DFT results

Compound & Space group & System & Functional & Remark & Result \\
\hline
Li4GeO4 & Cmcm & Sb on Ge's site & DD-RSH-CAM & - & (0/+) defect level above the top of the valence band 5.83 eV; (0/+) defect level below the bottom of the conduction band 2.83 eV; (−/0) defect level above the top of the valence band 6.56 eV; (−/0) defect level below the bottom of the conduction band 2.10 eV \\
Ba$_{6}$ZrS$_{8}$ & Fm$\bar{3}$m, #225 & - & DFT (r2SCAN) & - & modulus of rigidity 25 GPa; E-modulus 63 GPa \\
ScZrV$_{2}$Sb$_{2}$ & I4mm, #107 & - & DFT (r2SCAN) & - & total magnetic moment per atom 0.00 Bohr magnetons per atom \\
Bi$_{2}$TiO$_{5}$ & Cmc2$_{1}$, #36 & - & DFT (r2SCAN) & - & relative change in cell parameter a (%) for a relative volume change of 1% 0.25; Δb/b (%) per 1% ΔV/V 0.30; relative change in cell parameter c (%) for a relative volume change of 1% 0.45 \\
LaPd$_{4}$Al$_{8}$ & I4/mmm, #139 & - & DFT (r2SCAN) & - & Im ε$_{inter}$ at ħω = 0.5 eV 57; Im ε$_{inter}$ at ħω = 0.75 eV 33; Im ε$_{inter}$ at ħω = 1 eV 31; Im ε$_{inter}$ at ħω = 1.25 eV 29; Im ε$_{inter}$ at ħω = 1.5 eV 26; Im ε$_{inter}$ at ħω = 2 eV 20 \\
TiNb$_{4}$V & P$\bar{1}$, #2 & - & DFT (r2SCAN) & - & elastic tensor component C$_{45}$ -1.3 GPa; elastic tensor component C$_{46}$ 5.3 GPa; elastic tensor component C$_{56}$ 9.8 GPa \\
Y$_{8}$Bi$_{3}$Sb$_{3}$ & C2, #5 & - & r2SCAN+rVV10 & - & modulus of the Y atomic spin moment with SO coupling 0.33 Bohr magnetons; net spin moment μ$_{S}$ from a spin-orbit calculation 5.56 μB per formula unit \\
ScVO4 & Cmcm & Sc vacancy & r2SCAN with HSE06 band edges & further charges may be stable & no-phonon line energy for electron trapping by the defect in charge state -2 2.97 eV; d$_{FC}$ (electron capture, initial charge state -2) 1.08 eV; average vibrational quantum for electron capture by a centre of charge -2 92 meV; Huang–Rhys factor (lower bound) for electron capture in the -2 charge state 11.8; classical barrier height E$_{b}$ for radiationless electron capture at defect charge -2 0.82 eV; peak emission energy E$_{em}$ for electron capture at charge -2 (if radiative) 1.89 eV \\